Simulation summary

Compound	Space group	Theory	Remark	Result
orthorhombic YMg3Cu	Cmmm	r2SCAN	-	elastic constant C44 47.5 GPa; elastic constant C55 55.1 GPa; elastic constant C66 21.8 GPa
monoclinic Cu2V2O7	C2/c	r2SCAN	-	elastic constant C46 -15.5 GPa
tetragonal HfV2Al4	I4/mmm	r2SCAN	-	elastic constant C11 238 GPa; elastic constant C12 105 GPa; elastic constant C13 47.5 GPa; elastic constant C33 257 GPa; elastic constant C44 97.7 GPa; elastic constant C66 133 GPa
tetragonal CaCo4Sn4Ge2	I-42m	r2SCAN	-	elastic constant C11 210 GPa; elastic constant C12 48.9 GPa; elastic constant C13 72.7 GPa; elastic constant C33 233 GPa; elastic constant C44 74.0 GPa; elastic constant C66 26.5 GPa
C32H26N2O2S4	P-1	r²SCAN+rVV10	-	elastic constant C24 -0.5 GPa; elastic constant C25 -2.3 GPa; elastic constant C26 0.2 GPa; elastic constant C34 2.3 GPa; elastic constant C35 -2.3 GPa; elastic constant C36 0.8 GPa
monoclinic La2MgTiO6	C2/m	r2SCAN	-	elastic constant C46 -11.1 GPa
rhombohedral Ni2RhIrAl4	R-3m	r2SCAN	elastically unstable	elastic constant C11 320 GPa; elastic constant C12 160 GPa; elastic constant C13 119 GPa; elastic constant C33 361 GPa; elastic constant C44 38.1 GPa; elastic constant C14 -57.1 GPa
Ca2RhNbO6	P21/c	r2SCAN	-	elastic constant C46 -5.7 GPa
monoclinic NiScF5	C2/c	r²SCAN+U	-	elastic constant C44 40.2 GPa; elastic constant C55 73.6 GPa; elastic constant C66 25.4 GPa; elastic constant C15 72.4 GPa; elastic constant C25 -27.2 GPa; elastic constant C35 -16.7 GPa
monoclinic BaTiGe2O7	C2	r2SCAN	-	elastic constant C44 76.5 GPa; elastic constant C55 66.6 GPa; elastic constant C66 43.9 GPa; elastic constant C15 0.5 GPa; elastic constant C25 19.5 GPa; elastic constant C35 -0.5 GPa
cubic ZrPdPtIn	F-43m	r2SCAN	-	elastic constant C11 183 GPa; elastic constant C12 156 GPa; elastic constant C44 56.5 GPa
triclinic C22H32Na2O16	P-1	r²SCAN+rVV10	-	elastic constant C24 5.1 GPa; elastic constant C25 1.8 GPa; elastic constant C26 9.6 GPa; elastic constant C34 0.3 GPa; elastic constant C35 1.5 GPa; elastic constant C36 2.4 GPa
tetragonal Pt3CuZn4	I4/mmm	r2SCAN	-	elastic constant C11 249 GPa; elastic constant C12 140 GPa; elastic constant C13 155 GPa; elastic constant C33 213 GPa; elastic constant C44 80.1 GPa; elastic constant C66 93.4 GPa
YPd5Ag2	I4/mmm	r2SCAN	-	elastic constant C11 178 GPa; elastic constant C12 102 GPa; elastic constant C13 125 GPa; elastic constant C33 167 GPa; elastic constant C44 72.8 GPa; elastic constant C66 55.5 GPa
Y2Pt9Al	Cmmm	r2SCAN	-	elastic constant C44 43.3 GPa; elastic constant C55 80.3 GPa; elastic constant C66 66.4 GPa
cubic ScRhZn4	F-43m	r2SCAN	-	elastic constant C11 252 GPa; elastic constant C12 73.8 GPa; elastic constant C44 82.5 GPa
orthorhombic MgZrInAl	Pmmm	r2SCAN	-	elastic constant C11 167 GPa; elastic constant C12 49.2 GPa; elastic constant C13 57.6 GPa; elastic constant C22 160 GPa; elastic constant C23 36.2 GPa; elastic constant C33 168 GPa
orthorhombic Ge2ON2	Imm2	r2SCAN	-	elastic constant C44 55.5 GPa; elastic constant C55 92.9 GPa; elastic constant C66 21.8 GPa
tetragonal La2Cu4GaGe3	P-4m2	r2SCAN	-	elastic constant C11 175 GPa; elastic constant C12 46.9 GPa; elastic constant C13 80.1 GPa; elastic constant C33 144 GPa; elastic constant C44 69.7 GPa; elastic constant C66 50.1 GPa
C22H24N2O8	P-1	r²SCAN+rVV10	-	elastic constant C24 0.8 GPa; elastic constant C25 3.6 GPa; elastic constant C26 2.0 GPa; elastic constant C34 0.1 GPa; elastic constant C35 -26.6 GPa; elastic constant C36 1.9 GPa
monoclinic Pd2AuTe4	C2/m	r²SCAN+rVV10	-	elastic constant C11 86.7 GPa; elastic constant C12 55.4 GPa; elastic constant C13 60.5 GPa; elastic constant C22 113 GPa; elastic constant C23 67.3 GPa; elastic constant C33 106 GPa
orthorhombic Sm2Al3Ge4	Cmce	r2SCAN	-	elastic constant C11 106 GPa; elastic constant C12 53.2 GPa; elastic constant C13 61.6 GPa; elastic constant C22 156 GPa; elastic constant C23 56.6 GPa; elastic constant C33 130 GPa
CaAlSiO4(OH)	P212121	r2SCAN	-	elastic constant C44 83.2 GPa; elastic constant C55 95.7 GPa; elastic constant C66 78.0 GPa
La2Pt4InSn	P-3m1	r2SCAN	-	elastic constant C11 175 GPa; elastic constant C12 112 GPa; elastic constant C13 75.8 GPa; elastic constant C33 126 GPa; elastic constant C44 39.5 GPa; elastic constant C14 1.2 GPa
triclinic C18H20N4O4	P1	r²SCAN+rVV10	-	elastic constant C44 4.5 GPa; elastic constant C55 3.9 GPa; elastic constant C66 9.4 GPa; elastic constant C14 -0.7 GPa; elastic constant C15 -2.1 GPa; elastic constant C16 0.4 GPa
monoclinic Ca3Cu2In3	C2/m	r2SCAN	-	elastic constant C11 68.1 GPa; elastic constant C12 52.1 GPa; elastic constant C13 16.0 GPa; elastic constant C22 68.4 GPa; elastic constant C23 29.7 GPa; elastic constant C33 66.4 GPa
monoclinic Cr2VSe4	C2/m	r2SCAN	-	elastic constant C44 53.5 GPa; elastic constant C55 46.3 GPa; elastic constant C66 49.3 GPa; elastic constant C15 -12.7 GPa; elastic constant C25 5.5 GPa; elastic constant C35 6.1 GPa
tetragonal Sr2MgZn3Ge4	P-4m2	r2SCAN	-	elastic constant C11 103 GPa; elastic constant C12 46.1 GPa; elastic constant C13 31.7 GPa; elastic constant C33 127 GPa; elastic constant C44 45.1 GPa; elastic constant C66 35.5 GPa
monoclinic InTe2Se	P2_1/m	r²SCAN+rVV10	-	elastic constant C46 -0.2 GPa
Sr5Si2N6	C2/c	r2SCAN	-	elastic constant C44 48.7 GPa; elastic constant C55 51.8 GPa; elastic constant C66 41.5 GPa; elastic constant C15 -0.6 GPa; elastic constant C25 -4.1 GPa; elastic constant C35 -19.8 GPa
monoclinic Na2BaSi2O6	P2_1	r2SCAN	-	elastic constant C11 90.9 GPa; elastic constant C12 28.8 GPa; elastic constant C13 46.3 GPa; elastic constant C22 118 GPa; elastic constant C23 50.7 GPa; elastic constant C33 114 GPa
monoclinic LiAlSi4O10	P2/c	r2SCAN	-	elastic constant C44 48.1 GPa; elastic constant C55 46.9 GPa; elastic constant C66 35.9 GPa; elastic constant C15 -8.7 GPa; elastic constant C25 4.5 GPa; elastic constant C35 34.3 GPa